r2SCAN+rVV10 run on C10H12F6FeN4O6S2 in P-1 finished: magnetic moment = 4.00 μB/formula unit